Simulation summary

Q: What does r2SCAN+rVV10 give for K3CePa3Se8 (R-3m, no. 166)?
A: The number of 5f electrons per protactinium atom in filled states is 1.9, the Pa 5f-band center vs. EF (occupied states) is -0.97 eV, the number of 4p electrons per selenium atom in filled states is 4.6 and the Se 4p-band center vs. EF (occupied states) is -3.60 eV.

Q: What does GFN1-xTB (tight binding) give for Rh8Cu (I4/mmm) (remark: without LO-TO splitting)?
A: The highest-frequency Γ mode without LO–TO splitting is 170 1/cm.

Q: What does r2SCAN+SOC give for p-type transport in Ba2MgP2 (Ibam, no. 72) (remark: The undoped crystal's own electrons and holes change the coefficient by 10 μV/K or more up to 10¹⁸ per cm³ at 900 K, and the second set's often at heavier doping and lower temperature too. Those values hang on the gap, and on giving electrons and holes the same relaxation time. r2SCAN usually makes a gap too narrow. HSE06 gives these bands a gap of 1.27 eV)?
A: The thermopower at 600 K for a doping level of 1e+18 cm⁻³ is 583 μV/K, the thermopower at 600 K for a doping level of 1e+19 cm⁻³ is 389 μV/K, the thermopower at 600 K for a doping level of 1e+20 cm⁻³ is 226 μV/K and the thermopower at 600 K for a doping level of 1e+21 cm⁻³ is 108 μV/K.

Task: estimate the DFT-PBEsol result for silver aluminum ditelluride (I-42d, no. 122) (ε_biax = +1.6% in the (110) plane, all other strains zero).
Answer: total energy per atom referenced to zero strain 5.219 meV/atom and direction-averaged in-plane stress σip (positive for tension) 1.689 GPa

Task: estimate the DFT-r2SCAN result for RaAg6F12 (R-3m).
Answer: conduction-band effective mass 1.70 m_e

Task: estimate the DFT-r2SCAN result for CaB4O7 (Pmn21).
Answer: electron Fröhlich parameter αe 5.18, polaron binding energy for electrons 430 meV, hole Fröhlich parameter αh 7.54 and averaged LO-phonon energy ELO 77 meV

Q: What does r2SCAN+rVV10 give for C8H9NO (P-1, no. 2)?
A: The hole effective mass mh* at 18° to the [01−1] axis is 5.4 m_e, the hole effective mass mh* at 6° to the [111] axis is 9.9 m_e and the hole band mass in a direction inclined at 22° to [100] is 23 m_e.

Q: What does DFT-r2SCAN give for Ca2CuAu3Ge4 (P-4m2, no. 115)?
A: The Cu quadrupolar coupling magnitude is 2.13 MHz and the position of the highest-frequency peak in the copper NQR spectrum is 1.06 MHz.

Task: estimate the DFT-r2SCAN result for Nb3Mo2Ir (Cmmm, no. 65).
Answer: 11 component of the elastic stiffness tensor in Voigt notation 359 GPa, 12 component of the elastic stiffness tensor in Voigt notation 202 GPa, 13 component of the elastic stiffness tensor in Voigt notation 166 GPa, 22 component of the elastic stiffness tensor in Voigt notation 368 GPa, 23 component of the elastic stiffness tensor in Voigt notation 160 GPa and 33 component of the elastic stiffness tensor in Voigt notation 389 GPa

Task: estimate the r2SCAN+rVV10 result for Rb3Ca2PaSe6 (C2/m, no. 12).
Answer: Ca-site Vzz 0.69 ×10²¹ V/m², EFG asymmetry (Ca) 0.20, Ca quadrupolar coupling magnitude 0.678 MHz, position of the highest-frequency peak in the calcium NQR spectrum 0.145 MHz, Pa-site Vzz 6.29 ×10²¹ V/m² and EFG asymmetry (Pa) 0.10

Task: estimate the PBEsol+DMFT result for ZrNbAl4 (F-43m, no. 216) ((001)-plane biaxial strain: -0.5%).
Answer: largest local d moment surviving at long times in the paramagnet 0.100 μ_B, largest instantaneous d-electron local moment 1.743 μ_B and m*/m_band 1.043

Q: What does r2SCAN+rVV10 give for the rhombohedral MoS2(0001)/orthorhombic RuAs2(001) interface?
A: The ideal work of separation is 0.742 J m-2, the shortest interatomic distance across the interface is 2.38 Å and the interface dipole barrier is 0.250 eV.

Q: What does MACE-MPA-0+D3(BJ) (machine-learned potential) give for silver antimony diselenide (Pnma, no. 62)?
A: The cell volume per atom is 26.2 Å^3/atom.

Task: estimate the DFT-r2SCAN result for CoRuRh2 (Pmmm).
Answer: mean Bader effective charge QB of Co 0.37 e, mean Bader effective charge QB of Ru 0.11 e and mean Bader effective charge QB of Rh -0.24 e

Task: estimate the r2SCAN+rVV10 with HSE06 band edges result for P-3m1 HfS2(0001) on I-4 InPS4(100).
Answer: band offset VBM(HfS2) − VBM(InPS4) 0.63 eV and band offset CBM(HfS2) − CBM(InPS4) -0.99 eV

Q: What does r2SCAN+rVV10 give for Cs2Hg2SnCl4 (I4/mmm, no. 139)?
A: The imaginary part of the interband dielectric function at 0.5 eV is 7.5, the imaginary part of the interband dielectric function at 0.75 eV is 1.2, the imaginary part of the interband dielectric function at 1 eV is 0.33, the imaginary part of the interband dielectric function at 1.25 eV is 0.12, the imaginary part of the interband dielectric function at 1.5 eV is 0.05 and the imaginary part of the interband dielectric function at 2 eV is 0.01.

Task: estimate the HSE06+SOC result for electron transport in Sr3As4 (Fdd2, no. 43).
Answer: largest ratio of power factor to scattering time at 300 K 11 ×10¹⁰ W/(m K² s), largest ratio of power factor to scattering time at 600 K 28 ×10¹⁰ W/(m K² s) and largest ratio of power factor to scattering time at 900 K 41 ×10¹⁰ W/(m K² s)

Q: What does DFT-r2SCAN give for Pd5GaSb (P4/mmm, no. 123)?
A: The plasma frequency is 3.39 eV, the Fermi-surface rms average of vF is 7.22 ×10⁵ m/s, the ρ0λ product is 32.5 ×10⁻¹⁶ Ω m², the lowest plasma frequency ωp is 3.04 eV, the maximum plasma frequency is 4.00 eV and the ρ0λ along the best axis is 24.3 ×10⁻¹⁶ Ω m².

Q: What does r2SCAN+U give for Ba4Mn2O7 (Cmce, no. 64) (T = 300 K)?
A: The κL along a in a single 100 nm grain is 2.5 W/mK, the κL along b in a single 100 nm grain is 3.4 W/mK and the intragranular κ_lat along the c axis (grain size 100 nm) is 3.3 W/mK.

Task: estimate the PET-OMat-S (machine-learned potential) result for PtCo5 (P-62m, no. 189).
Answer: shear modulus (VRH average) 89.22 GPa, E_Hill 223.2 GPa, elastic constant C11 273.4 GPa, elastic constant C12 100.3 GPa, elastic constant C13 71.20 GPa and elastic constant C33 312.8 GPa

Task: estimate the r2SCAN+rVV10 result for Tl2RuCl6 (I4/mmm, no. 139).
Answer: shear modulus G 11.3 GPa, elastic modulus 29.4 GPa, Poisson ratio (ν) 0.30, ρ_calc 5.31 g/cc, B 24.9 GPa and AU 0.71

Task: estimate the DFT-PBEsol result for ordered Sr0.5Ca0.5N2 (C2, no. 5).
Answer: K0 70 GPa

Task: estimate the MACE-MPA-0 (machine-learned potential) result for SrSn5 (P6/mmm, no. 191).
Answer: shear modulus (VRH average) 14.78 GPa, E_Hill 39.09 GPa, elastic constant C11 67.33 GPa, elastic constant C12 48.49 GPa, elastic constant C13 14.33 GPa and elastic constant C33 54.21 GPa

Q: What does r2SCAN+U give for Na3Ni2CoO6 (C2/m)?
A: The energy above the hull (EAH) is 34 meV/atom and the ρ_calc is 4.79 g/cc.